According to r²SCAN, MgIrZn2 [Fm-3m] has a density of states at the Fermi energy including spin-orbit interaction of 0.37 per eV per atom and an E_coh (SOC) of 3.05 eV per atom.

At the r²SCAN level, NiAuZn2 [P4/mmm] shows a density of states at the Fermi energy including spin-orbit interaction of 0.39 per eV per atom.

According to r²SCAN, Sr2Ca3Au4 [P2_1/c] has a density of states at the Fermi energy including spin-orbit interaction of 0.53 per eV per atom.

According to r²SCAN, Sc4Ru2GaSn [R-3m] has a density of states at the Fermi energy including spin-orbit interaction of 0.46 per eV per atom.

According to r²SCAN, NaCuTiTeSe2 [P2_1/m] has a density of states at the Fermi energy including spin-orbit interaction of 0.18 per eV per atom.

According to r²SCAN, Y2Ir3Al [R-3m] has a density of states at the Fermi energy including spin-orbit interaction of 0.47 per eV per atom and an E_coh (SOC) of 6.13 eV per atom.

At the r²SCAN level, Ba2PtAu2 [C2/m] shows a density of states at the Fermi energy including spin-orbit interaction of 0.41 per eV per atom.

According to r²SCAN+rVV10, BaSrPt2As2 [P-3m1] has a density of states at the Fermi energy including spin-orbit interaction of 0.68 per eV per atom.